Simulation summary

K2NaMoF6 [#225] by HSE => optical birefringence at a wavelength of 193 nm based on the HSE06 electronic structure 0.000, 193 nm refractive index calculated with the HSE06 hybrid functional 1.55